Computed values

| crystal | symmetry | functional | remark | result |
|---|---|---|---|---|
| Ti6TaBi | Amm2, no. 38 | DFT (r2SCAN) | - | plasma energy ħω_p 1.46 eV; rms electron group velocity at EF 1.36 ×10⁵ m/s; λ × ρ0 34.5 ×10⁻¹⁶ Ω m²; plasma frequency along the direction where it is lowest 1.15 eV; maximum plasma frequency 1.91 eV; ρ × λ (best axis) 22.3 ×10⁻¹⁶ Ω m² |
| BaTiO3 | P2_1/m, no. 11 | DFT (r2SCAN) | - | stiffness coefficient c11 86.0 GPa; stiffness coefficient c12 19.3 GPa; stiffness coefficient c13 38.6 GPa; stiffness coefficient c22 162 GPa; stiffness coefficient c23 32.1 GPa; stiffness coefficient c33 85.6 GPa |
| 69HfO2–31SiO2 glass (mol%) | - | r2SCAN+rVV10 | a learned potential made the glass | Cahill-Pohl lower limit to the thermal conductivity at room temperature 0.89 W/m-K; κ_min (Cahill-Pohl, high-T limit) 0.98 W/m-K; longitudinal sound velocity 4.63 km/s; transverse acoustic velocity 2.52 km/s |
| HfN(100)/Mg2SiO4(100) | - | r2SCAN+rVV10 with HSE06 band edges | this method failed a lab check: a barrier's change between two metals on one substrate | Schottky barrier height for electrons 1.69 eV; Schottky barrier height for holes 5.09 eV |
| Ac3Au3Sb4 | I-43d, no. 220 | DFT (r2SCAN) | - | net spin moment 0.00 μB/atom |
| BaIn2ZrF8 | P2/m, no. 10 | DFT (r2SCAN) | - | average atomic basin volume of barium from Bader analysis 25.2 Å3; average atomic basin volume of indium from Bader analysis 29.8 Å3; average atomic basin volume of zirconium from Bader analysis 9.9 Å3; average atomic basin volume of fluorine from Bader analysis 16.0 Å3 |
| TiNb2Ru3 | P-3m1, no. 164 | PET-OMAD-S (machine-learned potential) | - | lowest optical-branch frequency at the BZ center (negative for an imaginary mode) 115.2 cm^-1 |
| BaSrAsH | P6_3mc, no. 186 | r2SCAN+rVV10 shifted to the HSE06 gap | - | calculated absorption onset relative to the band gap 0.18 eV; E_onset (direct absorption, α = 10/μm) 2.77 eV; direct absorption coefficient at 589 nm 0.00 per μm; ideal solar conversion efficiency of a 0.5 micron thick PV cell without phonon-assisted absorption 9.0 % |